First-principles data

r2SCAN+rVV10 predicts that cubic perovskite potassium magnesium hydride has a unit cell volume (5 atoms) of 62.85 Å³.
DFT (r2SCAN) gives Al₅Sb₃Se₃ [Pmm2] a unit cell volume (11 atoms) of 312.7 Å³ and a volume per atom of 28.43 Å³.